Calculated properties

1T-hafnium disulfide by PET-OMat-S+D3(BJ) (machine-learned potential) => unit cell volume (Z = 1) 64.49 Å³